DFT results

compound & space group & method & result \\
\hline
AgCaPdSr & F-43m & DFT-r2SCAN & volume of the conventional unit cell 406.1 Å³; number of formula units Z 4 \\
Cd2Cs2O3 & C2/m & DFT-r2SCAN & volume of the conventional unit cell (Z = 2) 301.1 Å³; volume per atom 21.51 Å³ \\
InSb3Te6 & P21/m & r2SCAN+rVV10 & volume of the conventional unit cell (Z = 2) 682.6 Å³ \\
CSi7Sn8 & R3m & DFT-PBEsol & volume of the conventional unit cell (hexagonal axes) 1224 Å³; number of formula units Z 3 \\